Cd2ZnSe2Te in I-4m2 / HSE06 / unit cell volume: 346.3 Å³ / number of atoms in the cell: 12 / volume per atom: 28.86 Å³
cubic K2PtBr6 in Fm-3m / GGA-PBE / volume of the unit cell (36 atoms): 1173 Å³ / volume per atom: 32.58 Å³
Nb4CN in P-3m1 / r2SCAN+SOC / unit cell volume (6 atoms): 83.37 Å³
Mn2SnS4 in Cmmm / MACE-MPA-0 (machine-learned potential) / volume of the unit cell: 283.8 Å³ / number of atoms in the cell: 14 / volume per atom: 20.27 Å³
LuAu2 in P6/mmm / HSE06 / volume of the conventional unit cell (3 atoms): 63.15 Å³
Fe2PdPtNi4 in Pmm2 / GGA-PBEsol / unit-cell volume (8 atoms): 95.01 Å³
Na2InBiI6 in R3 / GGA-PBEsol / unit cell volume (hexagonal axes, 30 atoms): 1213 Å³
Ta3VWCr in Imm2 / r²SCAN / unit cell volume: 379.0 Å³ / number of atoms in the cell: 24
Y3Ta2Si3 in P6_3/mcm / r²SCAN / cell volume: 321.6 Å³ / number of atoms in the cell: 16
Ti2VSi2 in P4/mbm / r²SCAN / conventional cell volume (Z = 2): 144.7 Å³
LaAu2InO4 in P2/c / r²SCAN / conventional cell volume: 261.0 Å³ / number of formula units Z: 2
Ni3RhSe6 in R3 / r²SCAN / unit-cell volume (hexagonal axes, Z = 3): 536.7 Å³
chalcopyrite CuInSe2 in I-42d / LAK / unit-cell volume (Z = 4): 414.9 Å³
Sc2CoVO6 in R3 / r²SCAN / volume of the unit cell (hexagonal axes, 30 atoms): 322.1 Å³ / volume per atom: 10.74 Å³
2H-SiGe / GGA-PBEsol / unit cell volume: 84.91 Å³ / number of formula units Z: 2 / volume per atom: 21.23 Å³
Mn2IrRh2PtAl2 in P-4m2 / AM05 / conventional cell volume (8 atoms): 108.2 Å³ / volume per atom: 13.52 Å³
Ta2O5 in Pmm2 / GGA-PBE / cell volume (Z = 2): 178.7 Å³
FePdSe4 in P-1 / GGA-PBEsol / volume of the unit cell: 414.3 Å³ / number of atoms in the cell: 24
Ge3Si6C in Imm2 / PET-OMAD-S (machine-learned potential) / cell volume: 370.5 Å³ / number of atoms in the cell: 20
Mg4IrCu3 in P4/mmm / GGA-PBEsol / cell volume V (Z = 1): 119.4 Å³ / volume per atom: 14.92 Å³
FeCuB2 in Imm2 / GGA-PBEsol / unit cell volume (Z = 2): 71.10 Å³
MnP in P6_3/mmc / r²SCAN / unit cell volume (Z = 2): 56.36 Å³
InB4P3As2 in I-4m2 / r²SCAN / cell volume (Z = 2): 312.2 Å³
HfMoSi in Fmmm / PET-OMAD-S (machine-learned potential) / unit cell volume: 381.1 Å³ / number of formula units Z: 8 / volume per atom: 15.88 Å³
Ti2CN in P4/mmm / LAK / cell volume V: 40.24 Å³ / number of atoms in the cell: 4
Be2GaAlO5 in C2 / r²SCAN / unit cell volume: 299.2 Å³ / number of atoms in the cell: 36
Sr2SbBr in R-3m / r2SCAN+rVV10 / cell volume (hexagonal axes): 433.2 Å³ / number of formula units Z: 3
BaTiTe3 in P3m1 / GGA-PBEsol / cell volume: 161.9 Å³ / number of formula units Z: 1
ordered Sn0.2Si0.3Ge0.5 in R3m / GFN1-xTB (tight binding) / cell volume (hexagonal axes, 30 atoms): 753.7 Å³
CsSbO2 in C2/c / MACE-MPA-0 (machine-learned potential) / unit cell volume (Z = 4): 399.4 Å³
Pd9Au2Hg2InSb2 in Amm2 / r²SCAN / volume of the unit cell (32 atoms): 570.2 Å³
Ta2Ga3 in P4/m / PET-OMat-S (machine-learned potential) / unit cell volume: 165.0 Å³ / number of atoms in the cell: 10 / volume per atom: 16.50 Å³